First-principles data

CuAu-ordered CuAlS2 | PET-MAD-S 1.6+D3(BJ) (machine-learned potential) | unit cell volume (4 atoms) 72.11 Å³ | volume per atom 18.03 Å³
HfV4Si3 in I4/mcm | rev-vdW-DF2 | volume of the conventional unit cell (32 atoms) 449.4 Å³ | volume per atom 14.04 Å³
C2N2Se3 in Pnma | rVV10 | cell volume 590.3 Å³ | number of atoms in the cell 28
MgSnF6 in Fm-3m | LAK | cell volume V (32 atoms) 486.6 Å³
AlB2-type TiB2 | r²SCAN | cell volume V (Z = 1) 25.53 Å³
Al4N3P in Cm | r²SCAN | unit cell volume 201.5 Å³ | number of formula units Z 2 | volume per atom 12.59 Å³
La8AsP3Sb4 in I4/mmm | GGA-PBEsol | unit cell volume 975.6 Å³ | number of atoms in the cell 32
NbN in Pm-3m | AM05 | unit cell volume (Z = 3) 74.74 Å³
M'-type YTaO4 | PET-MAD-S 1.6 (machine-learned potential) | unit cell volume 147.0 Å³ | number of formula units Z 2
Nb7N12 in P-6 | r²SCAN | volume of the unit cell 183.0 Å³ | number of formula units Z 1
ScGaBi2O6 in R3 | GGA-PBE | unit cell volume (hexagonal axes, Z = 3) 401.0 Å³
Ti4V4C3N in I4mm | MACE-MPA-0 (machine-learned potential) | unit-cell volume (Z = 2) 274.5 Å³
Cd4SSeTe2 in Amm2 | GGA-PBEsol | conventional cell volume 481.6 Å³ | number of atoms in the cell 16 | volume per atom 30.10 Å³
LiGaSe2 in R3m | PET-OMAD-S (machine-learned potential) | volume of the unit cell (hexagonal axes, Z = 3) 274.8 Å³ | volume per atom 22.90 Å³
Hg3GeS2Se2 in Cmmm | GGA-PBEsol | unit-cell volume 339.3 Å³ | number of formula units Z 2
Sr3Ga2O6 in I4/mmm | HSE | cell volume (Z = 2) 298.7 Å³ | volume per atom 13.58 Å³
Hf4Mn in I4/m | r2SCAN+rVV10 | unit cell volume 194.4 Å³ | number of formula units Z 2
Y3Zr in Pm-3m | GGA-PBEsol | unit cell volume (Z = 1) 112.0 Å³
brown phase BaNd2CuO5 | B3LYP | unit-cell volume 271.4 Å³ | number of formula units Z 2
SrLaAgSeTe2 in Cmcm | r²SCAN | cell volume V (Z = 4) 744.4 Å³
Al2Te3 in P61 | r²SCAN | unit cell volume (30 atoms) 970.5 Å³
BaLu2Te4 in Pnma | r2SCAN+rVV10 | volume of the unit cell (Z = 4) 956.2 Å³
TaHfVN3 in P-6 | GGA-PBEsol | cell volume 64.71 Å³ | number of formula units Z 1
ilmenite-type CdTiO3 | HSE | cell volume (hexagonal axes, Z = 6) 355.5 Å³